DFT results

With r2SCAN, we obtain for the Al2O3–AlBa interface (remark: a learned potential made the glass; this method failed a lab check: effective work function on HfO₂) an effective work function of 3.27 eV. Calculations on the HfO2–Ru3Ni interface with r2SCAN (remark: a learned potential made the glass; this method failed a lab check: effective work function on HfO₂) yield an effective work function of 4.394 eV. With r2SCAN, we obtain for the Al2O3–crystalline Tc3Ag interface, with 4.5 O/nm² at the interface (remark: a learned potential made the glass; this method failed its lab check) an effective work function of 5.011 eV. With r2SCAN, we obtain for the ZrO2–BaPt interface (remark: a learned potential made the glass; this method failed a lab check: effective work function on HfO₂) an effective work function of 3.575 eV.